Computed values

Task: estimate the hybrid DFT (HSE06) result for Hf2Ti2O (P-3m1).
Answer: enthalpy of formation -1.0 eV atom⁻¹

Q: What does SevenNet-l3i5 (machine-learned potential) give for Pd3Se2 (R32) (remark: without LO-TO splitting)?
A: The top zone-centre optical mode is 153 cm⁻¹.

Q: What does BEEF-vdW give for AuCuAg12 (Cmmm) (remark: doubtful: it includes the strain energy of another functional's geometry)?
A: The ΔE_mix vs. I4/mmm Ag6Cu and I4/mmm Ag6Au is -0.312 meV per atom.

Task: estimate the hybrid DFT (HSE06) result for Sn2Li4S5O (Cm).
Answer: ρ_calc 3.069 g/cm³, mean NN distance 2.256 Å, lattice parameter a 6.593 Å, unit-cell parameter b 11.78 Å, unit-cell edge length c 6.591 Å and lattice angle β of the conventional cell 111.0 °

Q: What does DFT (r2SCAN) give for CaAl2O4 (P63) (at 600 K)?
A: The 50% quantile of the κ_L-weighted phonon frequency distribution is 76 cm⁻¹ and the 90% quantile of the κ_L-weighted phonon frequency distribution is 426 cm⁻¹.

Q: What does r2SCAN with HSE06 band edges give for interstitial H (H_i) in aluminum nitride (AlN) (P4_2/mnm) (under the most favorable growth conditions for the defect)?
A: The defect formation energy with E_F halfway between the VBM and CBM is 2.15 eV.

Q: What does DFT (r2SCAN) give for non-crystalline Ni64B36 (remark: a learned potential made the glass)?
A: The volumetric mass density is 7.807 g/cm³, the mean coordination number is 11.493, the mean bond length is 2.303 Å and the formation energy per atom (E_form) is -0.168 eV atom⁻¹.

Task: estimate the hybrid DFT (HSE06) result for the Cd vacancy (V_Cd) in Cd5TeS4 (I-4m2) (4e site (0, 0, 0.19)).
Answer: (2+/0) transition level above the valence band 0.09 eV, (2+/0) transition level below the conduction band 1.29 eV, (0/-) acceptor level above the valence band 0.74 eV, (0/-) acceptor level below the conduction band 0.64 eV, (-/2-) double acceptor level above the valence band 1.09 eV and (-/2-) double acceptor level below the conduction band 0.30 eV